First-principles data

With r2SCAN+U, we obtain for Ba3FeIr2O9 [P63/mmc] a mean on-site force constant Φii of Ba of 88 N/m, a mean on-site force constant Φii of Fe of 154 N/m, a mean on-site force constant Φii of Ir of 602 N/m and a mean on-site force constant Φii of O of 159 N/m.
Calculations on Gd4Hf3O12 [P-1, no. 2] with r2SCAN yield a mean on-site force constant Φii of Gd of 237 N/m, a mean on-site force constant Φii of Hf of 360 N/m and a mean on-site force constant Φii of O of 189 N/m.
With r2SCAN+rVV10, we obtain for SrGaAlTe4 [P4/nbm, no. 125] a mean on-site force constant Φii of Sr of 44 N/m, a mean on-site force constant Φii of Ga of 128 N/m, a mean on-site force constant Φii of Al of 131 N/m and a mean on-site force constant Φii of Te of 97 N/m.
Calculations on SrNiIn4 [Cmcm, no. 63] with r2SCAN yield a mean on-site force constant Φii of Sr of 70 N/m, a mean on-site force constant Φii of Ni of 91 N/m and a mean on-site force constant Φii of In of 72 N/m.
With r2SCAN+U, we obtain for YCrW2O8 [P2/c, no. 13] a mean on-site force constant Φii of Y of 244 N/m, a mean on-site force constant Φii of Cr of 262 N/m, a mean on-site force constant Φii of W of 561 N/m and a mean on-site force constant Φii of O of 224 N/m.
Calculations on LaZnPO [R-3m, no. 166] with r2SCAN yield a mean on-site force constant Φii of La of 174 N/m, a mean on-site force constant Φii of Zn of 84 N/m, a mean on-site force constant Φii of P of 138 N/m and a mean on-site force constant Φii of O of 117 N/m.
Calculations on YZnAsO [R-3m, no. 166] with r2SCAN yield a mean on-site force constant Φii of Y of 167 N/m, a mean on-site force constant Φii of Zn of 99 N/m, a mean on-site force constant Φii of As of 156 N/m and a mean on-site force constant Φii of O of 137 N/m.
Calculations on Ni3Te2 [P21/m, no. 11] with r2SCAN yield a mean on-site force constant Φii of Ni of 94 N/m and a mean on-site force constant Φii of Te of 139 N/m.
With r2SCAN, we obtain for copper germanium sulphide [Imm2, no. 44] a mean on-site force constant Φii of Cu of 69 N/m, a mean on-site force constant Φii of Ge of 201 N/m and a mean on-site force constant Φii of S of 151 N/m.
Calculations on Mn2TiS4 [C2/m, no. 12] with r2SCAN yield a mean on-site force constant Φii of Mn of 85 N/m, a mean on-site force constant Φii of Ti of 116 N/m and a mean on-site force constant Φii of S of 114 N/m.
Calculations on ThCr2Si2-type ScCo2Si2 with r2SCAN yield a mean on-site force constant Φii of Sc of 95 N/m, a mean on-site force constant Φii of Co of 250 N/m and a mean on-site force constant Φii of Si of 238 N/m.
With r2SCAN, we obtain for Sr2Sn [Pnma, no. 62] a mean on-site force constant Φii of Sr of 50 N/m and a mean on-site force constant Φii of Sn of 60 N/m.